[DFT (r2SCAN)] hexagonal AgAlGd (P-62m, No. 189): magnetic moment = 7.70 μB/formula unit
[DFT (r2SCAN)] rhombohedral N2Zr3 (R-3c, No. 167): magnetic moment = 0.00 μB/formula unit
[DFT (r2SCAN)] NaLiB4O7 (Fdd2): magnetic moment = 0.00 μB/formula unit
[DFT (PBEsol)] tetragonal Be4MnNi3 (I4/mmm, No. 139): magnetic moment = 2.0 μB/formula unit
[DFT (r2SCAN)] EuV2O6(IO3) (Pbcm): magnetic moment = 6.00 μB/formula unit
[DFT (r2SCAN)] cubic AlBa4LiMo2O12 (Fd-3m, No. 227): magnetic moment = 0.00 μB/formula unit
[DFT (r2SCAN)] orthorhombic CsGa4Sb2Sc2Si10Zr14 (Cmmm, No. 65): magnetic moment = 0.00 μB/formula unit
[r²SCAN+U] trigonal NpO9Rb3U2 (P-3m1, No. 164): magnetic moment = 0.00 μB/formula unit
[HSE06+D3] (C2N2)(Cl2) (R-3m): magnetic moment = 0.00 μB/formula unit
[DFT (r2SCAN)] rhombohedral C2TaZr (R-3m, No. 166): magnetic moment = 0.00 μB/formula unit
[DFT (r2SCAN)] triclinic C2O6PbPd (P-1, No. 2): magnetic moment = 0.00 μB/formula unit
[r²SCAN+U] orthorhombic La3O6Ti (Cmc21, No. 36): magnetic moment = 1.0 μB/formula unit
[r²SCAN+rVV10] tetragonal ClFFeI (P42mc, No. 105): magnetic moment = 0.00 μB/formula unit
[DFT (r2SCAN)] antiperovskite Co3SnC (Pm-3m): magnetic moment = 2.89 μB/formula unit
[DFT (PBEsol)] perovskite CrO3Sc (remark: not the ground state): magnetic moment = 3.0 μB/formula unit
[DFT (r2SCAN)] rhombohedral Ir2Ni3 (R-3m, No. 166) (remark: doubtful: two programs disagree under PBEsol): magnetic moment = 3.70 μB/formula unit